## Tl4HgCs [Pmma, No. 51]
r2SCAN results
E_f: -0.1 eV per atom

## Bi4Pt4Ti3 [I-42m, No. 121]
LAK results
remark: doubtful: it includes the strain energy of another functional's geometry
E_f: -0.5 eV per atom